| compound | space group | theory | EFG tensor eigenvalue Vzz for La [×10²¹ V/m²] | electric field gradient asymmetry η at the lanthanum nucleus | La quadrupolar coupling constant CQ (absolute value) [MHz] | highest La NQR frequency [MHz] |
|---|---|---|---|---|---|---|
| LaIn2Sn2 | Cmcm | DFT-r2SCAN | 4.23 | 0.08 | 21.1 | 4.52 |